{"formula": "rhombohedral WSSe", "sg": "R3m", "case": "free-standing 2D crystal, 3 layers thick", "xc": "PBE+D3(BJ)", "cleavage energy [J m-2]": 0.66}